{"formula": "Zr2TiNi3PdAs4", "sg": "Pm", "xc": "r²SCAN", "per-atom electron population of the occupied Zr(4d) states": 3.2, "barycentre of the filled part of the Zr 4d band referenced to the Fermi energy [eV]": -3.05, "per-atom electron population of the occupied Ti(3d) states": 3.0, "barycentre of the filled part of the Ti 3d band referenced to the Fermi energy [eV]": -2.25, "per-atom electron population of the occupied Ni(3d) states": 8.9, "barycentre of the filled part of the Ni 3d band referenced to the Fermi energy [eV]": -2.17}
{"formula": "monoclinic SrGe3S4", "sg": "No. 6", "xc": "r²SCAN", "strontium phonon band centre [1/cm]": 117, "germanium phonon band centre [1/cm]": 133, "sulfur phonon band centre [1/cm]": 216}
{"formula": "monoclinic palladium diphosphide", "sg": "No. 15", "case": "electrons in the conduction band", "xc": "HSE06+SOC", "maximum power factor per unit relaxation time (PF/τ) at 300 K [×10¹⁰ W/(m K² s)]": 13, "maximum power factor per unit relaxation time (PF/τ) at 600 K [×10¹⁰ W/(m K² s)]": 43, "maximum power factor per unit relaxation time (PF/τ) at 900 K [×10¹⁰ W/(m K² s)]": 80}
{"formula": "monoclinic K2(OH)Br (012)", "sg": "No. 11", "case": "top layer H (out of KHBr), then O, K, KBr (out of KHBr) and KHBr, from the bulk band edges", "xc": "r²SCAN", "surface EA [eV]": 1.02}
{"formula": "tetragonal Ca2FeCoB2", "sg": "No. 115", "xc": "r²SCAN+SOC", "magnetic anisotropy constant K [MJ/m³]": -0.15}
{"formula": "HfZrCoNi", "sg": "F-43m", "xc": "r²SCAN", "formation energy [eV per atom]": -0.33}
{"formula": "cubic ZnBe3Te4", "sg": "No. 215", "xc": "r²SCAN", "powder d_eff [pm/V]": 13.4, "maximum second-order NLO coefficient d for co-polarized fundamental and SH waves [pm/V]": 18.3, "index of refraction (n)": 2.668, "Miller's delta [pm/V]": 0.058}
{"formula": "orthorhombic Rh4Pd", "sg": "No. 71", "xc": "r²SCAN", "ε′(633 nm)": -36, "dielectric loss factor ε″ at 633 nm wavelength": 28}
{"formula": "orthorhombic KLu2CuS4", "sg": "No. 63", "xc": "r²SCAN", "calculated E_g (direct) [eV]": 1.39}
{"formula": "tetragonal Sr2Cu4ZnGa3", "sg": "No. 115", "xc": "r²SCAN", "bare intraband plasma frequency ħω_p [eV]": 5.20, "lowest bare plasma energy over all polarisations [eV]": 4.61, "lowest bulk plasmon energy [eV]": 11.96, "quasi-static Q_LSPR (−ε_1/ε_2) at 633 nm": 0.76, "solar absorptance α_s (opaque) [%]": 29, "light transmittance τ_v of a 10 nm layer [%]": 31}
{"formula": "orthorhombic Mg2HgZn2Te5", "sg": "No. 44", "xc": "PET-MAD-S 1.6 (machine-learned potential)", "cell volume per atom [Å3/atom]": 31.8}
{"formula": "orthorhombic Ni2RhGe", "sg": "No. 69", "xc": "r²SCAN", "energy width ΔE of the hyperbolic window [eV]": 0.00, "mean imaginary dielectric constant ε₂ due to interband transitions at wavelengths of 800 to 2500 nm": 48}
{"formula": "monoclinic PNO", "sg": "No. 9", "case": "under biaxial strain of +3% in the (001) plane", "xc": "r²SCAN", "length of lattice vector a [Å]": 6.745, "unit-cell parameter b [Å]": 6.762, "c [Å]": 4.625, "mass density [g cm⁻³]": 2.589, "average nearest-neighbor distance ⟨d_NN⟩ [Å]": 1.569, "smallest first-neighbour distance of nitrogen [Å]": 1.554}
{"formula": "hexagonal La3IrIn3Sn2", "sg": "No. 189", "xc": "r²SCAN", "reflection dip wavelength λ_dip [nm]": 610, "reflectivity at the dip [%]": 48}
{"formula": "monoclinic Ni2AlP", "sg": "No. 14", "xc": "r²SCAN", "average Bader charge of Ni [e]": -0.69, "average Bader charge of Al [e]": 1.80, "average Bader charge of P [e]": -0.42}
{"formula": "tetragonal ZrMoSi", "sg": "No. 139", "xc": "r²SCAN", "ε′(633 nm)": -1.8, "dielectric loss factor ε″ at 633 nm wavelength": 26}
{"formula": "Cs2HgPo", "sg": "Fm-3m", "xc": "r²SCAN+rVV10 shifted to the HSE06 gap", "direct absorption coefficient at 589 nm [per μm]": 0.00, "ideal solar conversion efficiency of a 0.5 micron thick PV cell without phonon-assisted absorption [%]": 11.6}
{"formula": "tetragonal CaMg2H6", "sg": "No. 123", "case": "under biaxial strain of +1.6% in the (110) plane", "xc": "r²SCAN", "cell volume per atom [Å3/atom]": 12.0}
{"formula": "orthorhombic LaTa3O9 (100)", "sg": "No. 62", "case": "top layer Ta2O3, then O, from the bulk band edges", "xc": "HSE", "surface EA [eV]": 2.39}
{"formula": "tetragonal K2GaAlTe4", "sg": "No. 82", "xc": "r²SCAN+rVV10", "conduction-band effective mass [m_e]": 1.70}
{"formula": "Ag2GaSn", "sg": "P21/m", "case": "119Sn Mössbauer spectrum", "xc": "r²SCAN", "Sn isomer shift δ (vs. CaSnO3 or SnO2) [mm/s]": 2.43, "Sn quadrupole splitting [mm/s]": 0.74, "Sn-site V_zz [×10²¹ V/m²]": -8.95, "asymmetry parameter of the electric field gradient at Sn": 0.14}
{"formula": "rhombohedral Sn2Si3Ge5", "sg": "No. 160", "xc": "PET-OMAD-S (machine-learned potential)", "remark": "without LO-TO splitting", "highest phonon wavenumber at q = 0 (without LO–TO splitting) [1/cm]": 377}
{"formula": "rhombohedral Li3Sc3SiS8", "sg": "No. 166", "xc": "r²SCAN", "conduction-band effective mass [m_e]": 0.45}
{"formula": "monoclinic Sr3Cu2Ge4", "sg": "No. 12", "xc": "r²SCAN", "Cu-site V_zz [×10²¹ V/m²]": 4.82, "asymmetry parameter of the electric field gradient at Cu": 0.06, "unsigned quadrupole coupling constant (QCC) of Cu [MHz]": 25.7, "highest ν_NQR(Cu) [MHz]": 12.8}
{"formula": "cubic carbon(100) deposited on orthorhombic AlGaN2(110) [wurtzite (10-10)]", "xc": "r²SCAN+rVV10", "work per unit area to separate the interface into two free surfaces [J m-2]": 3.48, "smallest cross-interface atomic separation [Å]": 1.52, "dipole-induced potential shift at the interface [eV]": 1.45}
{"formula": "tetragonal HoRh2Sn (112)", "sg": "No. 139", "xc": "the study of adsorption in HSE06 (starting from r²SCAN's structures)", "E_ad of H using HSE06 [eV]": -0.67, "E_ad of S using HSE06 [eV]": -1.778, "HSE06 adsorption energy of H relative to that of S [eV]": 1.11}
{"formula": "HfSi2 on Si(110), with segregated Sb", "xc": "r²SCAN", "specific interfacial energy [J m-2]": 1.25}
{"formula": "tetragonal Al2BiAs", "sg": "No. 122", "xc": "r²SCAN+rVV10", "energy above the ground-state hull [meV/atom]": 44, "cohesive energy of the solid [eV per atom]": 3.53, "mass density [g cm⁻³]": 5.23, "ΔE_f with SOC [eV per atom]": -0.240}
{"formula": "tetragonal Sc2InN3", "sg": "No. 123", "case": "neutral vacant indium site (VIn), 48-site supercell", "xc": "HSE", "calculated E_gap (HOMO-LUMO) [eV]": 0.000}
{"formula": "hexagonal SrIn2N2", "sg": "No. 194", "case": "for T = 600 K", "xc": "r²SCAN", "ω at 50% κ_ph accumulation (100 nm grains) [1/cm]": 98, "ω at 90% κ_ph accumulation (100 nm grains) [1/cm]": 167}
{"formula": "KNa2P3O9", "sg": "P-1", "case": "C on O's site, site 2i at 0.15 0.87 0.35", "xc": "r²SCAN with HSE06 band edges", "(2+/1+) level relative to the valence band maximum [eV]": 1.10, "(2+/1+) level's depth below the conduction band minimum [eV]": 6.06, "(1-/2-) level relative to the valence band maximum [eV]": 5.35, "(1-/2-) level's depth below the conduction band minimum [eV]": 1.81}
{"formula": "orthorhombic Ag(NH3)CN", "sg": "No. 57", "xc": "r²SCAN+rVV10", "m_e* (DOS) [m_e]": 1.4, "effective density of states in the conduction band at 300 K [cm^-3]": 4.2e+19, "energy separation between the two lowest conduction bands [eV]": 0.00, "hole effective mass [m_e]": 0.77, "hole DOS effective mass [m_e]": 1.4, "N_V (300 K) [cm^-3]": 4.2e+19}